[r2SCAN] ScNbO4 (space group C2/m), at 300 K: upper cut-off frequency enclosing 50% of the integrated spectral thermal conductivity κ(ω) for 100 nm grains = 101 1/cm, upper cut-off frequency enclosing 90% of the integrated spectral thermal conductivity κ(ω) for 100 nm grains = 347 1/cm
[r2SCAN+rVV10] Ba5Bi2P (space group C2/c): Vzz(Bi) = 7.80 ×10²¹ V/m², Bi-site field-gradient asymmetry parameter = 0.98, size of the Bi NMR quadrupolar coupling CQ = 79.6 MHz, frequency of the uppermost Bi NQR line = 12.2 MHz, Vzz(P) = 1.77 ×10²¹ V/m², P-site field-gradient asymmetry parameter = 0.79
[r2SCAN+rVV10] KAmSiSe4 (space group #4): effective density of states for holes at T = 300 K = 2.3e+20 cm^-3, ΔE to next VB (same spin) = 0.01 eV, depth of the opposite-spin valence-band top below the VBM = 0.39 eV
[HSE03] Sc5PtAu4 (space group #123), (101) face, d_slab = 6.6 Å: computed band gap = 0.00 eV